Q: What does HSE06 with spin–orbit coupling give for negative charge carriers (e⁻) in wolframite InNbO$_4$?
A: The Seebeck coefficient at 900 K (doping 1e+18 per cm³) is -792 μV/K, the Seebeck coefficient at 900 K (doping 1e+19 per cm³) is -594 μV/K, the Seebeck coefficient at 900 K (doping 1e+20 per cm³) is -397 μV/K and the Seebeck coefficient at 900 K (doping 1e+21 per cm³) is -206 μV/K.

Task: estimate the r²SCAN with spin–orbit coupling result for holes in WMoSe4 in P-6m2 (remark: The undoped crystal's own electrons and holes change the coefficient by 10 μV/K or more up to 10¹⁸ per cm³ at 900 K, and the second set's often at heavier doping and lower temperature too. Those values hang on the gap, and on giving electrons and holes the same relaxation time. r2SCAN usually makes a gap too narrow. HSE06 gives these bands a gap of 1.30 eV).
Answer: Seebeck coefficient at 900 K (doping 1e+18 per cm³) 410 μV/K, Seebeck coefficient at 900 K (doping 1e+19 per cm³) 453 μV/K, Seebeck coefficient at 900 K (doping 1e+20 per cm³) 262 μV/K and Seebeck coefficient at 900 K (doping 1e+21 per cm³) 103 μV/K